DFT results

| Formula | Theory | Result |
|---|---|---|
| TiO₂(112) [I4₁/amd]/tetragonal ZnGeAs₂(100) heterojunction | r2SCAN+rVV10 with HSE06 band edges | ΔE_v (film relative to the substrate) -3.32 eV; ΔE_c (film relative to the substrate) -0.750 eV |
| cubic CaF₂(110)/tetragonal BaSrTi₂O₆(100) [perovskite (110)] heterojunction | r2SCAN+rVV10 with HSE06 band edges | ΔE_v (film relative to the substrate) -3.61 eV; ΔE_c (film relative to the substrate) 2.57 eV |
| tetragonal Na₂HgO₂(001)/hexagonal WSe₂(0001) heterojunction | r2SCAN+rVV10 with HSE06 band edges | ΔE_v (film relative to the substrate) 0.20 eV; ΔE_c (film relative to the substrate) 1.57 eV |
| hexagonal ZnO(112̄0)/trigonal BaZnO₂(0001) heterojunction | r2SCAN+rVV10 with HSE06 band edges | ΔE_v (film relative to the substrate) -0.437 eV; ΔE_c (film relative to the substrate) -1.90 eV |
| cubic Si(110)/orthorhombic BiNbO₄(010) heterojunction | r2SCAN+rVV10 with HSE06 band edges | ΔE_v (film relative to the substrate) 2.51 eV |
| cubic LiI(111)/orthorhombic MgB₄(100) heterojunction | r2SCAN+rVV10 with HSE06 band edges | ΔE_v (film relative to the substrate) -2.73 eV; ΔE_c (film relative to the substrate) 1.56 eV |
| tetragonal Pb₂ZrTiO₆(110) [perovskite (100)]/cubic Co₃O₄(100) heterojunction | r2SCAN+rVV10 with HSE06 band edges | ΔE_v (film relative to the substrate) 1.24 eV |
| F-43m GaSb(110) on I-42d CuInTe2(110) | r2SCAN+rVV10 with dielectric-dependent hybrid r2SCAN band edges | ΔE_v (film relative to the substrate) 0.25 eV |
| rhombohedral GaGeTe(0001)/cubic InP(111)B heterojunction | r2SCAN+rVV10 with HSE06 band edges | ΔE_v (film relative to the substrate) -0.268 eV; ΔE_c (film relative to the substrate) -0.846 eV |
| orthorhombic YScO₃(001)/cubic La₂O₃(110) heterojunction | r2SCAN+rVV10 with HSE06 band edges | ΔE_v (film relative to the substrate) -0.214 eV; ΔE_c (film relative to the substrate) 1.18 eV |
| P42/mnm ZnSb2O6(100) on P2/c NiWO4(010) | r2SCAN+rVV10 with HSE06 band edges | ΔE_v (film relative to the substrate) -1.29 eV; ΔE_c (film relative to the substrate) -2.36 eV |
| SiO₂(100) [I4̄2d]/tetragonal Ba₃SiO₅(112) heterojunction | r2SCAN+rVV10 with HSE06 band edges | ΔE_v (film relative to the substrate) -5.28 eV; ΔE_c (film relative to the substrate) -2.39 eV |
| tetragonal CuInSe₂(110)/cubic LiI(110) heterojunction | r2SCAN+rVV10 with HSE06 band edges | ΔE_v (film relative to the substrate) 1.25 eV; ΔE_c (film relative to the substrate) -2.97 eV |
| rhombohedral KYS₂(0001)/rhombohedral RbLuS₂(0001) heterojunction, coincidence cell 3 | r2SCAN+rVV10 with HSE06 band edges | ΔE_v (film relative to the substrate) -0.128 eV; ΔE_c (film relative to the substrate) -0.109 eV |
| hexagonal ZnS(101̄0) [4H polytype]/orthorhombic Cu₂ZnSiS₄(010) heterojunction | r2SCAN+rVV10 with HSE06 band edges | ΔE_v (film relative to the substrate) -0.653 eV; ΔE_c (film relative to the substrate) 0.0887 eV |
| cubic HfO₂(110)/rhombohedral IrF₃(101̄4) heterojunction | r2SCAN+rVV10 with HSE06 band edges | ΔE_v (film relative to the substrate) -1.24 eV; ΔE_c (film relative to the substrate) 0.96 eV |